Computed values

| formula | symmetry | system | theory | frequency of the lowest Γ-point optical mode (negative values denote imaginary frequencies) [cm⁻¹] |
|---|---|---|---|---|
| ZnSiBi2 | I-42d | - | DFT-PBEsol | 29.45 |
| BTeF | R3m | - | rev-vdW-DF2 | 181.3 |
| TiIrCoAl | F-43m | pressurized to 12 GPa | hybrid DFT (HSE06) | 210.9 |
| ZrTa3Si4Te4 | I4mm | biaxially strained by +2.4% in the (001) plane | HSE06+D3(BJ) | 78.06 |